DFT results

r2SCAN+rVV10 gives NbSeS in P$\bar{6}$m2 a net magnetic moment of 0.27 μB per atom.
G0W0 from r2SCAN predicts that TlBiO3 in Pna21 has a calculated band gap by G0W0 of 2.33 eV.
r2SCAN+rVV10 gives KNaS4 in I-42d a shear modulus of 9 GPa and a Young's modulus of 24 GPa.
r2SCAN+rVV10 gives ScPSe$_{2}$S$_{2}$ in P$\bar{1}$ an exfoliation energy of 16.2 meV/Å², an exfoliation energy of 56 meV/atom, a layer ionisation energy of 6.43 eV, a layer electron affinity of 4.53 eV and a layer thickness between outermost nuclei of 4.94 Å.
DD-PBE0 predicts that Cs$_{2}$K$_{3}$NaH$_{4}$F$_{2}$ in C2 (ε$_{biax}$ = +1.5% in the (001) plane) has a calculated band gap of 6.06 eV.
MACE-MPA-0 (machine-learned potential) gives VCu$_{3}$ in Pm$\bar{3}$m (constrained to the VIr$_{3}$ lattice) a lowest optical phonon at the zone centre (negative if imaginary) of 105.4 cm⁻¹.
PBEsol gives In2AlSb3 in P3m1 a lowest optical phonon at the zone centre (negative if imaginary) of 23.41 cm⁻¹.
r2SCAN predicts that a neutral Ag vacancy in AgMgVO4 in Pnma (Ag-rich) has a unrelaxed formation energy of 1.26 eV.
r2SCAN+rVV10 with HSE06 band edges gives the SnSe(100) (Pnma)/trigonal Pr$_{2}$O$_{2}$S(0001) heterojunction (remark: 4f levels left out) a valence offset (film less substrate) of 1.52 eV and a conduction offset (film less substrate) of -1.37 eV.
HSE06 gives an oxygen interstitial defect adjacent to boron at the silicon position in zinc blende SiGe (alloy in an ordered configuration) (remark: B_Si(-1) can rearrange into a lower defect) a binding energy (positive if they attract) (Fermi level at the valence band's top) of 0.22 eV, a binding energy (positive if they attract) (Fermi level at mid-gap) of 0.22 eV, a binding energy (positive if they attract) (Fermi level at the conduction band's bottom) of 0.22 eV and a binding energy (positive if they attract) (between neutral defects) of 0.22 eV.
r2SCAN predicts that Ag$_{3}$MoO$_{3}$F$_{3}$ in R3 has an electronic permittivity of 4.38, an ionic permittivity of 10.4, a refractive index of 2.09, a birefringence of 0.264, a reflectance below the gap of 0.125 and an electronic polarisability of 17.6 Å³ per formula unit.
r2SCAN predicts that NaTl(BF$_{4}$)$_{2}$ in P$\bar{3}$ has a distance to the next valence band of 1.16 eV.